First-principles data

Q: What does DFT-r2SCAN give for RhLaBa$_{2}$ (P4/nmm, tetragonal)?
A: The volume of the conventional unit cell is 348.1 Å³, the number of atoms in the cell is 8 and the volume per atom is 43.51 Å³.

Task: estimate the DFT-r2SCAN result for PtMoTi$_{2}$ (Fm$\bar{3}$m, cubic).
Answer: volume of the conventional unit cell (Z = 4) 245.1 Å³

Task: estimate the DFT-PBEsol result for In$_{4}$PtNiCa$_{2}$ (Amm2, orthorhombic).
Answer: volume of the conventional unit cell (Z = 2) 343.5 Å³

Task: estimate the DFT-r2SCAN result for TcTi$_{3}$ (Immm, orthorhombic).
Answer: volume of the conventional unit cell (Z = 2) 128.6 Å³ and volume per atom 16.08 Å³

Q: What does DFT (LDA) give for CdK$_{4}$P$_{2}$ (R$\bar{3}$m, rhombohedral)?
A: The volume of the conventional unit cell (hexagonal axes, 21 atoms) is 699.9 Å³.

Task: estimate the DFT-HSE06 result for calcite-type SrCO3 (R-3c).
Answer: volume of the conventional unit cell (hexagonal axes, 30 atoms) 435.0 Å³

Task: estimate the MACE-MPA-0 (machine-learned potential) result for PtCoFe$_{2}$B$_{4}$ (Pm, monoclinic).
Answer: volume of the conventional unit cell 68.71 Å³ and number of formula units Z 1

Q: What does DFT (LDA) give for Li$_{4}$ClF$_{3}$ (Pm$\bar{3}$m, cubic)?
A: The volume of the conventional unit cell is 80.13 Å³ and the number of formula units Z is 1.

Q: What does mBEEF give for Al$_{4}$In$_{3}$P$_{4}$As$_{3}$ (R3m, rhombohedral)?
A: The volume of the conventional unit cell (hexagonal axes, 42 atoms) is 992.0 Å³.

Task: estimate the GFN1-xTB (tight binding) result for Sn$_{5}$Ge$_{4}$Si$_{3}$ (P3m1, trigonal).
Answer: volume of the conventional unit cell (12 atoms) 326.6 Å³

Q: What does DFT-PBEsol give for VSr$_{3}$N$_{3}$ (P6$_{3}$/m, hexagonal)?
A: The volume of the conventional unit cell is 268.8 Å³ and the number of formula units Z is 2.

Task: estimate the DFT-r2SCAN result for RuHfSi (P$\bar{6}$2m, hexagonal).
Answer: volume of the conventional unit cell (9 atoms) 139.6 Å³

Q: What does SOGGA11 give for antiperovskite PbSr$_{3}$O?
A: The volume of the conventional unit cell (Z = 1) is 150.3 Å³.

Q: What does DFT-HSE06 give for HgCaSrAs$_{2}$ (Cmc2$_{1}$, orthorhombic)?
A: The volume of the conventional unit cell is 534.5 Å³ and the number of formula units Z is 4.

Q: What does DFT-r2SCAN give for Ba2SrTeO6 (C2/m)?
A: The volume of the conventional unit cell (20 atoms) is 318.2 Å³.

Q: What does DFT-r2SCAN give for Pd$_{5}$CrAs (P4/mmm, tetragonal)?
A: The volume of the conventional unit cell is 108.9 Å³, the number of atoms in the cell is 7 and the volume per atom is 15.56 Å³.

Task: estimate the r2SCAN+rVV10 result for ZnCN$_{2}$ (I$\bar{4}$m2, tetragonal).
Answer: volume of the conventional unit cell 102.4 Å³ and number of formula units Z 2

Q: What does DFT-PBEsol give for Co$_{5}$Nb$_{3}$Ti$_{2}$ (P4/mmm, tetragonal)?
A: The volume of the conventional unit cell (Z = 1) is 131.6 Å³ and the volume per atom is 13.16 Å³.

Task: estimate the DFT-r2SCAN result for KSb$_{4}$O$_{6}$I (P6/mmm, hexagonal).
Answer: volume of the conventional unit cell 276.6 Å³ and number of formula units Z 1

Q: What does vdW-DF2 give for TaSe2 (R-3m)?
A: The volume of the conventional unit cell (hexagonal axes, 9 atoms) is 230.6 Å³ and the volume per atom is 25.62 Å³.

Task: estimate the DFT (LDA) result for Mo$_{3}$VN$_{4}$ (P$\bar{3}$m1, trigonal).
Answer: volume of the conventional unit cell (Z = 1) 74.76 Å³ and volume per atom 9.345 Å³

Task: estimate the DFT-PBEsol result for GaMoTi$_{2}$ (P4/mmm, tetragonal).
Answer: volume of the conventional unit cell 61.37 Å³ and number of atoms in the cell 4

Task: estimate the EAM (force field) result for CuWTi$_{2}$ (P4/mmm, tetragonal) (remark: doubtful: it relaxed to a cell whose proportions differ from the given one's by over 8%).
Answer: volume of the conventional unit cell (Z = 1) 63.38 Å³

Q: What does DFT-PBEsol give for VNbC2 (R-3m)?
A: The volume of the conventional unit cell (hexagonal axes, 12 atoms) is 119.1 Å³ and the volume per atom is 9.926 Å³.

Task: estimate the PBE+D3(BJ) result for AlNaSi (P4/nmm, tetragonal).
Answer: volume of the conventional unit cell (Z = 2) 119.8 Å³

Task: estimate the DFT-PBE result for face-centered cubic Rh.
Answer: volume of the conventional unit cell (4 atoms) 56.32 Å³

Q: What does vdW-DF-C09 give for marcasite-type CoSb$_{2}$?
A: The volume of the conventional unit cell is 120.0 Å³ and the number of atoms in the cell is 6.

Q: What does AM05 give for Al$_{2}$Te$_{3}$ (Imm2, orthorhombic)?
A: The volume of the conventional unit cell is 323.7 Å³ and the number of formula units Z is 2.

Task: estimate the DFT-HSE06 result for SnPb$_{2}$Mg$_{2}$S$_{5}$ (R3m, rhombohedral).
Answer: volume of the conventional unit cell (hexagonal axes) 676.3 Å³ and number of formula units Z 3

Task: estimate the r2SCAN+U result for layered perovskite MnRb$_{2}$F$_{4}$.
Answer: volume of the conventional unit cell 248.5 Å³ and number of atoms in the cell 14

Task: estimate the DFT-r2SCAN result for AlCo$_{2}$Ti (P4/mmm, tetragonal).
Answer: volume of the conventional unit cell (4 atoms) 48.44 Å³

Q: What does DFT-r2SCAN give for Sn$_{2}$AuNi (P$\bar{3}$m1, trigonal)?
A: The volume of the conventional unit cell (4 atoms) is 78.12 Å³.